Within hybrid DFT (HSE06), wurtzite BeTe (P63mc) is found to have a unit cell volume (Z = 2) of 89.32 Å³. Within BEEF-vdW, Ti2Bi5S12 (C2/m) is found to have a cell volume of 949.5 Å³, a number of formula units Z of 2 and a volume per atom of 24.99 Å³. BaGe4O9 (P321) was studied in hybrid DFT (HSE06), where its unit cell volume (42 atoms) equals 560.7 Å³. Ga4GeSb2Te (Cm) was studied in DFT-PBEsol, where its conventional cell volume equals 1328 Å³ and its number of formula units Z equals 6. SnAg4Pd (C2/m) was studied in DFT-PBEsol, where its unit cell volume equals 205.1 Å³, its number of formula units Z equals 2 and its volume per atom equals 17.09 Å³. Within DFT (r2SCAN), SnCdRhRu (F-43m) is found to have a cell volume of 259.7 Å³ and a number of formula units Z of 4. SrMgB12 (P4/mmm) was studied in DFT (r2SCAN), where its unit-cell volume equals 142.2 Å³ and its number of formula units Z equals 1. rhombohedral perovskite GaLaO3 was studied in DFT-PBEsol, where its unit-cell volume (hexagonal axes) equals 351.1 Å³ and its number of atoms in the cell equals 30. Within vdW-DF2, BiAlSr2O6 (P4/mmm) is found to have a unit cell volume of 145.8 Å³, a number of formula units Z of 1 and a volume per atom of 14.58 Å³. Within PET-OMat-S (machine-learned potential), SrBaSi4 (Immm) is found to have a cell volume of 292.1 Å³ and a number of formula units Z of 2. Within PET-OMAD-S (machine-learned potential), In2GaP3 (Imm2) is found to have a volume of the unit cell (Z = 2) of 282.3 Å³. Zn2Ag3KCl8 (Pmn21) was studied in DFT (r2SCAN), where its conventional cell volume (28 atoms) equals 737.2 Å³. RaLi2GeTe4 (I-42m) was studied in DFT (r2SCAN), where its cell volume V equals 537.2 Å³ and its number of atoms in the cell equals 16. Within DFT (r2SCAN), Mg2Ir5AlB2 (P4/mbm) is found to have a volume of the unit cell of 256.8 Å³, a number of atoms in the cell of 20 and a volume per atom of 12.84 Å³. Within SevenNet-0 (machine-learned potential), Ir2Co3Ag (P3m1) is found to have a volume of the conventional unit cell of 80.06 Å³ and a number of formula units Z of 1. Co2Ni3Al3 (P4/mmm) was studied in DFT (r2SCAN), where its volume of the conventional unit cell equals 90.15 Å³ and its number of atoms in the cell equals 8.